magnesium hydride (MgH2) (I41/amd), carriers: holes | PBEsol, with the gap widened to HSE06's | optical dielectric constant ε∞ with the gap opened to match HSE06 3.3 | static permittivity εs (HSE06-corrected band gap) 7.6